Sr3Pt7Si2 [R-3m] | r2SCAN | D(EF) with spin-orbit interaction 0.35 per eV per atom
Y4SiTe3 [P2/c] | r2SCAN+rVV10 | D(EF) with spin-orbit interaction 0.36 per eV per atom
Sr2EuReO6 [C2/m] | r2SCAN | D(EF) with spin-orbit interaction 0.45 per eV per atom
YAu2Zn4 [P42/mnm] | r2SCAN | D(EF) with spin-orbit interaction 0.32 per eV per atom
Y5Rh4Ir [P4/mmm] | r2SCAN | D(EF) with spin-orbit interaction 0.40 per eV per atom | atomization energy per atom with SOC 5.65 eV/atom
Rh2IrInB [P4/mmm] | r2SCAN | D(EF) with spin-orbit interaction 0.65 per eV per atom
RuPdPt2 [P4/mmm] | r2SCAN | D(EF) with spin-orbit interaction 1.15 per eV per atom
TaVRh2 [P4/mmm] | r2SCAN | D(EF) with spin-orbit interaction 0.68 per eV per atom | atomization energy per atom with SOC 6.16 eV/atom